Computed values

Q: What does DFT (PBEsol) give for copper vanadium selenide (P4̄3m, No. 215)?
A: The cell volume is 167.9 Å³ and the number of atoms in the cell is 8.

Q: What does DFT (PBEsol) give for Ti₃MoRu₂ (P4/mmm, No. 123)?
A: The unit cell volume (6 atoms) is 87.13 Å³.

Task: estimate the PET-OMAD-S (machine-learned potential) result for Cd₃HgTe₄ (P3m1, No. 156).
Answer: volume of the unit cell 274.8 Å³ and number of formula units Z 1

Task: estimate the r2SCAN meta-GGA result for RbNaMgSb (P4/nmm).
Answer: unit cell volume 581.8 Å³, number of atoms in the cell 16 and volume per atom 36.36 Å³

Q: What does rev-vdW-DF2 give for HfZr₄PtS₁₂ (C2/m, No. 12)?
A: The unit cell volume (Z = 2) is 787.7 Å³.

Q: What does r2SCAN meta-GGA give for Ra₂RhH₆ (Fm3̄m, No. 225)?
A: The unit cell volume is 564.5 Å³, the number of formula units Z is 4 and the volume per atom is 15.68 Å³.

Q: What does DFT (PBEsol) give for BaCu₂Te₂ (P3̄m1, No. 164)?
A: The conventional cell volume is 130.5 Å³ and the number of atoms in the cell is 5.

Q: What does r2SCAN meta-GGA give for Y₂Ni₁₅Cu₂ (R3̄m, No. 166)?
A: The unit cell volume (hexagonal axes, Z = 3) is 703.4 Å³ and the volume per atom is 12.34 Å³.

Task: estimate the RPBE result for GeSc₂TiO₆ (R3, No. 146).
Answer: unit-cell volume (hexagonal axes) 372.8 Å³ and number of formula units Z 3

Q: What does PW91 give for RuCuAl₂ (P4/mmm, No. 123)?
A: The volume of the unit cell (Z = 1) is 54.06 Å³.

Q: What does r2SCAN meta-GGA give for Rh₃ZnAl₂ (P3̄m1, No. 164)?
A: The volume of the unit cell is 79.14 Å³ and the number of formula units Z is 1.

Q: What does r2SCAN+U give for Fr3NiFe2O6 (P-3)?
A: The unit cell volume (Z = 2) is 460.8 Å³ and the volume per atom is 19.20 Å³.

Q: What does r2SCAN meta-GGA give for B₂PSb (Pmc2₁, No. 26)?
A: The unit cell volume (Z = 2) is 116.8 Å³ and the volume per atom is 14.60 Å³.

Task: estimate the PET-OMat-S (machine-learned potential) result for SnGeSi₄ (Cm, No. 8).
Answer: unit cell volume 277.0 Å³ and number of atoms in the cell 12

Task: estimate the r2SCAN meta-GGA result for half-Heusler MgPdSb.
Answer: cell volume V (12 atoms) 249.5 Å³ and volume per atom 20.79 Å³

Q: What does r2SCAN meta-GGA give for Mg₅Tc₂N₈ (P1, No. 1)?
A: The cell volume V (15 atoms) is 204.0 Å³.

Task: estimate the rSCAN result for InSc₂BN₄ (I4̄m2, No. 119).
Answer: conventional cell volume 175.6 Å³, number of formula units Z 2 and volume per atom 10.97 Å³

Task: estimate the HSE06+D3 result for Sb₄Te₃Se₃ (Pmc2₁, No. 26).
Answer: volume of the unit cell 572.0 Å³, number of formula units Z 2 and volume per atom 28.60 Å³

Q: What does vdW-DF-cx give for rhombohedral chromium(III) bromide?
A: The unit cell volume (hexagonal axes) is 629.0 Å³ and the number of formula units Z is 6.

Task: estimate the DFT (PBE) result for LaAuGe (P6₃/mmc, No. 194).
Answer: unit-cell volume (6 atoms) 145.6 Å³

Q: What does r2SCAN meta-GGA give for LiScU₂O₈ (C2/m, No. 12)?
A: The volume of the unit cell (Z = 2) is 306.2 Å³.

Task: estimate the PBEsol+U result for BeZn4S4Te (R3m).
Answer: conventional cell volume (hexagonal axes, 30 atoms) 584.6 Å³ and volume per atom 19.49 Å³

Q: What does rVV10 give for C₂₀H₁₆Br₂ (P1̄, No. 2)?
A: The cell volume is 388.6 Å³ and the number of formula units Z is 1.

Task: estimate the r2SCAN+U result for LaMoO₄ (P4/nmm, No. 129).
Answer: unit cell volume 176.5 Å³ and number of atoms in the cell 12